formula; space group; system; functional; remark; result
RaUAs2; R-3m; -; r2SCAN+rVV10; -; "U local moment 2.10 μ_B; As local moment -0.11 μ_B"
Au3SbS3; P21/c; -; r2SCAN+rVV10; -; "mean Au Bader volume 22.4 Å³; mean Sb Bader volume 21.2 Å³; mean S Bader volume 21.7 Å³"
Na2O2·8H2O; C2/c; -; r2SCAN+rVV10; -; "single-crystal elastic constant C44 12.5 GPa; single-crystal elastic constant C55 14.4 GPa; single-crystal elastic constant C66 9.9 GPa; single-crystal elastic constant C15 6.6 GPa; single-crystal elastic constant C25 5.5 GPa; single-crystal elastic constant C35 4.0 GPa"
HfTi3; Pmmn; -; r²SCAN; -; "CIELAB lightness 82; CIELAB a* 1; CIELAB b* 1; CIELAB chroma C* 2"
La3Fe7Ga2; R-3m; -; r²SCAN; metallic, and in good metals electrons carry most of the heat; "B/G ratio 2.13; P-wave velocity VP 4.25 km/s; transverse sound velocity 2.28 km/s; average sound velocity 2.55 km/s; TD 292 K; minimum lattice contribution to the thermal conductivity 0.73 W m⁻¹ K⁻¹"
YInAl2N4; I-4; +4.5% biaxial strain in the (001) plane; B3PW91; -; computed energy band gap 3.08 eV
β-iron tetraphosphide; -; 600 K; r²SCAN; -; "lattice component of thermal conductivity (κl) 22 W m⁻¹ K⁻¹; isotopically pure lattice thermal conductivity 22 W m⁻¹ K⁻¹; κ_lat (grain size 100 nm) 14 W m⁻¹ K⁻¹; phononic thermal diffusivity 8.1 mm²/s; volumetric heat capacity at constant volume 2.69 MJ/(m³ K); heat-capacity-weighted anharmonic linewidth (% of frequency) 0.45"
Ta5Al3B; P63/mcm; -; r²SCAN; -; "bare intraband plasma frequency ħω_p 2.84 eV; smallest principal value of unscreened ħω_p 2.53 eV; ħω of the lowest plasmon 20.02 eV; solar absorptance of an opaque sample 45 %; visible transmittance T_vis at a film thickness of 10 nm 18 %; spectral width of the indefinite-permittivity range 0.00 eV"
Rb2YAcS4; P2/m; -; r2SCAN+rVV10 shifted to the HSE06 gap; -; "direct absorption edge (α = 1 μm⁻¹) 3.59 eV; computed offset of the absorption onset above the band gap 0.18 eV; direct absorption edge (α = 10 μm⁻¹) 3.94 eV; coefficient of direct absorption for 589 nm light 0.00 per μm; ideal PCE at 0.5 μm absorber thickness (direct transitions only) 1.0 %"
CsLiCu2I4; I222; -; r2SCAN+rVV10; -; V/N 37.4 Å3/atom
C16H12Br2CuN4; P-1; -; r2SCAN+rVV10 shifted to the HSE06 gap; -; "direct absorption edge (α = 1 μm⁻¹) 2.80 eV; computed offset of the absorption onset above the band gap 0.00 eV; direct absorption edge (α = 10 μm⁻¹) 4.30 eV; coefficient of direct absorption for 589 nm light 0.00 per μm; ideal PCE at 0.5 μm absorber thickness (direct transitions only) 4.4 %"
BaPdS2(010) (Cmcm)/TiO2(101) (P42/mnm) heterojunction; -; -; r2SCAN+rVV10 with HSE06 band edges; -; "valence band offset ΔEv (positive if lower in TiO2) 2.00 eV; conduction band offset ΔEc (positive if lower in TiO2) -0.175 eV"
FeNb3(PO4)6; R3; -; r2SCAN+U; -; "O 2p orbital occupancy per atom 5.0; centre of gravity of the occupied O 2p states with respect to the top of the valence band -2.93 eV"
PbNpZrO6; P-31c; -; r2SCAN shifted to the HSE06 gap; -; "refractive index for 589 nm light polarised normal to the c axis 2.33; nc(589 nm) 2.17"
BaSr3Ni; Pm-3m; -; r²SCAN; -; Fermi-level density of states 0.69 per eV per atom
Li3Sr2NbN4; Pnnm; -; r²SCAN; -; "distance to the convex hull 0.0 meV atom⁻¹; cohesive energy 4.43 eV/atom; ρ_calc 4.22 g/cm^3"
W4BeB3; Pmm2; -; r²SCAN; -; "CIELAB lightness 78; CIELAB a* 2; CIELAB b* 2; CIELAB chroma C* 3"
CoNiV4Se8; P-1; at 5 GPa; r²SCAN; -; "maximum first-shell bond length around nickel 2.471 Å; volume change -4.732 %"
Si3Ge(112) (P-4m2) [diamond structure (110)]/MoS2(0001) (P63/mmc) heterojunction; -; -; r2SCAN+rVV10 with HSE06 band edges; -; "valence band offset ΔEv (positive if lower in MoS2) 0.22 eV; conduction band offset ΔEc (positive if lower in MoS2) -0.40 eV"
LuAl(BO3)2; R-3; -; r2SCAN+SOC; -; "spin-splitting energy ΔE (VB) 0.00 meV; valence-band linear Rashba/Dresselhaus spin-splitting coefficient 0.00 eV Å; conduction-band spin splitting 0.00 meV; linear spin-splitting coefficient of the conduction band 0.00 eV Å"
Ca4Mn4O11; P21; -; r2SCAN+U; -; "distance to the convex hull 52 meV atom⁻¹; ρ_calc 4.36 g/cm^3"
Cu3Au2Sn; C2/m; biaxially strained by -3% in the (010) plane; GGA-PBEsol; -; frequency of the lowest Γ-point optical mode (negative values denote imaginary frequencies) 69.01 cm⁻¹
Nb3NiSi3; C2/m; -; r²SCAN; -; E_ads(F) from r2SCAN -1.459 eV
YCu9Ga2; I41/amd; -; r²SCAN; -; "CIELAB lightness 83; CIELAB a* 4; CIELAB b* 7; CIELAB chroma C* 8"